crystal & symmetry & theory & 900 K thermoelectric power (TEP) without doping [μV K⁻¹] \\
\hline
ZrRhSb & F-43m, no. 216 & HSE06 with spin–orbit coupling & 212 \\
BaAg2SiSe2S2 & C2 & HSE06 with spin–orbit coupling & -200 \\